First-principles data

Task: estimate the r2SCAN result for Sr2PtGa3 in P63/mmc.
Answer: density of states at the Fermi level 0.31 per eV per atom

Q: What does r2SCAN give for YPt3B in P21/m?
A: The density of states at the Fermi level is 0.24 per eV per atom.

Q: What does r2SCAN give for Ag4SeF in P21/m?
A: The density of states at the Fermi level is 0.25 per eV per atom.

Q: What does r2SCAN give for TaVCrRu in P4mm?
A: The density of states at the Fermi level is 0.31 per eV per atom.

Q: What does r2SCAN give for B2 NiGa in Pm-3m?
A: The density of states at the Fermi level is 0.40 per eV per atom.

Task: estimate the r2SCAN result for MgAg2Zn2Ga2 in C2/m.
Answer: density of states at the Fermi level 0.26 per eV per atom

Q: What does r2SCAN give for Ti2Ta2Rh in I4/mmm?
A: The density of states at the Fermi level is 0.98 per eV per atom.

Task: estimate the r2SCAN result for EuIr2Si2 in I4/mmm.
Answer: density of states at the Fermi level 0.51 per eV per atom

Task: estimate the r2SCAN result for Y2Cu3In in Fmmm.
Answer: density of states at the Fermi level 0.73 per eV per atom

Task: estimate the r2SCAN result for Ti4Ta2Al3N3 in C2/c.
Answer: density of states at the Fermi level 0.29 per eV per atom

Task: estimate the r2SCAN result for Y3ZrAg2 in P4/mmm.
Answer: density of states at the Fermi level 0.79 per eV per atom

Task: estimate the r2SCAN result for FeNiPd4 in Cmmm.
Answer: density of states at the Fermi level 0.60 per eV per atom

Q: What does r2SCAN give for Y8CoGa2 in C2/m?
A: The density of states at the Fermi level is 0.70 per eV per atom.

Q: What does r2SCAN give for Mn5Co2 in R-3m?
A: The density of states at the Fermi level is 0.49 per eV per atom.

Q: What does r2SCAN+rVV10 give for InSn2Bi in P4/mmm?
A: The density of states at the Fermi level is 0.53 per eV per atom.

Task: estimate the r2SCAN result for Au8Zn in Immm.
Answer: density of states at the Fermi level 0.29 per eV per atom

Task: estimate the r2SCAN result for SrCaCu3 in Cmcm.
Answer: density of states at the Fermi level 0.44 per eV per atom

Q: What does r2SCAN give for ScRuZn in I4mm?
A: The density of states at the Fermi level is 0.61 per eV per atom.

Task: estimate the r2SCAN result for La2Ni3AgSi4 in P-4m2.
Answer: density of states at the Fermi level 0.46 per eV per atom

Task: estimate the r2SCAN+U+rVV10 result for K3AgCu2Br8 in P-3m1.
Answer: density of states at the Fermi level 0.30 per eV per atom

Q: What does r2SCAN give for CrNi3Pt12 in P4/mmm?
A: The density of states at the Fermi level is 1.29 per eV per atom.

Q: What does r2SCAN give for Mg2PdGa in P21/m?
A: The density of states at the Fermi level is 0.30 per eV per atom.

Q: What does r2SCAN give for Nb4AlC2 in Cmcm?
A: The density of states at the Fermi level is 0.41 per eV per atom.

Q: What does r2SCAN give for Ba2NiIrGa6 in R-3m?
A: The density of states at the Fermi level is 0.43 per eV per atom.

Task: estimate the r2SCAN result for Rh4Zn5Ge in C2/m.
Answer: density of states at the Fermi level 0.27 per eV per atom

Q: What does r2SCAN give for Y2Au3Al4Si in P-4m2?
A: The density of states at the Fermi level is 0.34 per eV per atom.

Q: What does r2SCAN give for La3Ta2P2N4 in I4/mmm?
A: The density of states at the Fermi level is 0.15 per eV per atom.

Q: What does r2SCAN give for Ti2Fe5GaB2 in P4/mbm?
A: The density of states at the Fermi level is 0.62 per eV per atom.

Task: estimate the r2SCAN result for ScZrGa4 in Immm.
Answer: density of states at the Fermi level 0.30 per eV per atom

Task: estimate the r2SCAN result for Fe2CrGe in F-43m.
Answer: density of states at the Fermi level 0.34 per eV per atom

Task: estimate the r2SCAN+rVV10 result for Rb3La2PaSe6 in C2/m.
Answer: density of states at the Fermi level 0.49 per eV per atom

Task: estimate the r2SCAN result for Pt6ZnIn in P4/mmm.
Answer: density of states at the Fermi level 0.80 per eV per atom